Computed values

| formula | symmetry | system | method | acceptor charge transition level referenced to the VBM [eV] | trap depth of the deepest defect level, relative to the nearest band edge [eV] |
|---|---|---|---|---|---|
| ordered Mg₀.₅Hg₀.₅SiP₂ | I-4, no. 82 | Oᵢ center | r2SCAN, against HSE06's band edges | 1.87 | 0.33 |
| BiAl₂P | I-42d, no. 122 | Co_Al center | r2SCAN+rVV10, against HSE06's band edges | 0.30 | 0.30 |